CrIn (No. 227) by WC → net moment per formula unit 0.00 μB
CrCoGa (No. 164) by r2SCAN → net moment per formula unit 0.41 μB
MnAl₂ (No. 191) by r2SCAN (remark: not the ground state) → net moment per formula unit 3.14 μB
Cr₃Pt₁₃ (No. 38) by HSE06 (remark: not the ground state) → net moment per formula unit 9.02 μB
TiCoAs₂ (No. 164) by r2SCAN → net moment per formula unit 1.26 μB
RbNaS (No. 129) by r2SCAN+rVV10 → net moment per formula unit 0.00 μB
C16 Zr₂Ni by r2SCAN → net moment per formula unit 0.00 μB
calcium chloride iodide (CaICl) (No. 156) by r2SCAN → net moment per formula unit 0.00 μB
K₃NiO₂ (No. 136) by WC → net moment per formula unit 1.00 μB
K₂Mn₇Fe₄O₂₀(OH)₂ (No. 8) by r2SCAN+U → net moment per formula unit 11.00 μB
ThCN (C2/m) by r2SCAN → net moment per formula unit 0.00 μB
Fe₂Al₃Si₃ (No. 14) by r2SCAN → net moment per formula unit 0.00 μB